We ran MACE-MPA-0 (machine-learned potential) on tetragonal intermetallic Hf2VRu in P4/mmm and found that its cell volume V is 70.36 Å³, its number of formula units Z is 1 and its volume per atom is 17.59 Å³.
We ran r2SCAN-L on tetragonal Au2In3Sb (gold indium antimonide) in P-4m2 and found that its cell volume V (6 atoms) is 151.2 Å³.
When orthorhombic Ca3 K2 Rb2 Sb4 Sr1 in Fmm2 is calculated with PET-OMat-S (machine-learned potential), the cell volume V is 2013 Å³ and the number of formula units Z is 4.
When hexagonal ZrMoSi (zirconium molybdenum silicide) in P-62m is calculated with DFT (r2SCAN), the cell volume V is 151.4 Å³ and the number of atoms in the cell is 9.